{"compound": "CaV₂O₁₀P₂", "space_group": "Fdd2, orthorhombic", "method": "r²SCAN+U", "spontaneous polarisation [μC/cm²]": 19.3, "switching barrier upper bound [meV/atom]": 15.4}
{"compound": "tin selenohypodiphosphate", "space_group": "Pc, monoclinic", "method": "r²SCAN+rVV10", "spontaneous polarisation [μC/cm²]": 27.8, "switching barrier upper bound [meV/atom]": 7.4, "polar well depth upper bound [meV/atom]": 2.3, "ideal switching field upper bound [MV/cm]": 6.5, "non-polar reference's energy above the crystal [meV/atom]": 2.3}
{"compound": "In2S3", "space_group": "P61", "method": "r²SCAN+rVV10", "spontaneous polarisation [μC/cm²]": 22.4, "switching barrier upper bound [meV/atom]": 14.4, "polar well depth upper bound [meV/atom]": 14.4, "ideal switching field upper bound [MV/cm]": 6.4, "non-polar reference's energy above the crystal [meV/atom]": 14.4}
{"compound": "PZO", "space_group": "P4mm, tetragonal", "method": "r2SCAN", "spontaneous polarisation [μC/cm²]": 73.7, "switching barrier upper bound [meV/atom]": 43.4, "polar well depth upper bound [meV/atom]": 43.4, "ideal switching field upper bound [MV/cm]": 10.1, "non-polar reference's energy above the crystal [meV/atom]": 43.4}